DFT results

IrLu (P63/mmc) by optB88-vdW → conventional cell volume 86.80 Å³, number of formula units Z 2
GaLaSe2 (P21) by PBEsol → cell volume V (8 atoms) 191.7 Å³, volume per atom 23.96 Å³
FeIrSi2Y (I-4m2) by HSE06 → cell volume 155.3 Å³, number of atoms in the cell 10, volume per atom 15.53 Å³
K2PtS2 (Immm) by LDA → cell volume V (10 atoms) 225.6 Å³, volume per atom 22.56 Å³